First-principles data

r2SCAN+rVV10 predicts that the Au (001)/Si-terminated 312 MAX-type Ti<sub>3</sub>SiC<sub>2</sub> (0001) interface has an ideal work of separation (W<sub>sep</sub>) of 2.93 J/m^2, a work of adhesion W<sub>ad</sub> (at most 2γ_metal) of 2.79 J/m^2, a wetting angle of 0 degrees and an interface distance d<sub>int</sub> of 1.87 Å.

r2SCAN+rVV10 predicts that NaCl (100) on AgGaSe<sub>2</sub> (110) has a separation work of 0.182 J/m^2, a shortest interfacial contact distance of 2.32 Å and an interface dipole potential step ΔV of -0.686 eV.

r2SCAN+rVV10 gives Be (0001) on CaMg<sub>2</sub>Bi<sub>2</sub> (0001) (remark: this method failed a lab check: work of separation) a separation work of 1.10 J/m^2.

r2SCAN+rVV10 gives CuInS<sub>2</sub> (110) on ZnSe (110) a separation work of 1.16 J/m^2, a shortest interfacial contact distance of 2.32 Å and an interfacial dipole shift of 0.02 eV.

r2SCAN+rVV10 predicts that Pd (110) on CdTe (110) (remark: this method failed a lab check: work of separation) has a separation work of 2.30 J/m^2.

r2SCAN+rVV10 gives Fm-3m MgO(100) on I-42m Cu2ZnGeS4(110) a separation work of 0.430 J/m^2, a shortest interfacial contact distance of 2.00 Å and an interface dipole potential step ΔV of -1.40 eV.

r2SCAN+rVV10 gives Ag (110) on RuAl<sub>2</sub> (001) (remark: this method failed a lab check: work of separation) a separation work of 2.28 J/m^2.

r2SCAN+rVV10 gives PrOI (001) on CuInS<sub>2</sub> (110) a separation work of 0.186 J/m^2, a shortest interfacial contact distance of 3.57 Å and an interface dipole potential step ΔV of -0.222 eV.

r2SCAN+rVV10 gives the La (111)/Ta-terminated ε-Fe2N-type Ta<sub>2</sub>N (10−11) interface (remark: this method failed its lab check) an ideal work of separation (W<sub>sep</sub>) of 3.50 J/m^2, a work of adhesion W<sub>ad</sub> (at most 2γ_metal) of 1.70 J/m^2 and a wetting angle of 0 degrees.

r2SCAN+rVV10 predicts that BeO (10-10) on cubic GeTe (100) has a separation work of 0.51 J/m^2, a shortest interfacial contact distance of 2.72 Å and an interface dipole potential step ΔV of 0.11 eV.

r2SCAN+rVV10 gives WSe<sub>2</sub> (0001) on AgAlSe<sub>2</sub> (101) a separation work of 0.26 J/m^2, a shortest interfacial contact distance of 2.96 Å and an interface dipole potential step ΔV of -0.26 eV.

r2SCAN+rVV10 gives Fm-3m Na2S(110) on F-43m BN(110) a separation work of 0.669 J/m^2, a shortest interfacial contact distance of 2.12 Å and an interface dipole potential step ΔV of -2.06 eV.

r2SCAN+rVV10 predicts that Fm-3m Cu(111) on P63/mmc Mg(0001) has a separation work of 2.38 J/m^2, a shortest interfacial contact distance of 2.48 Å and a Φ(film) − Φ(substrate) of 1.11 eV.

r2SCAN+rVV10 predicts that ZnO (10-10) on SiC (111)A [F-43m], fit 2 has a separation work of 4.58 J/m^2 and a shortest interfacial contact distance of 1.67 Å.

r2SCAN+rVV10 gives TiRu (100) on Bi<sub>2</sub>Al<sub>4</sub>O<sub>9</sub> (010) (remark: this method failed a lab check: work of separation) a separation work of 3.02 J/m^2.

r2SCAN+rVV10 predicts that Pd (111) on ZnSb<sub>2</sub>O<sub>6</sub> (100) (remark: this method failed a lab check: work of separation) has a separation work of 1.43 J/m^2.